DFT results

When Ti2Si [P63/mmc] is calculated with r2SCAN meta-GGA, the nearest neighbours (Ti–Si) is 2.55 Å and the nearest neighbours (Ti–Ti) is 2.65 Å.

When the (120) surface of Cu2CdSiSe4 [Pmn21] is calculated with r2SCAN meta-GGA, the surface energy is 0.23 J/m2.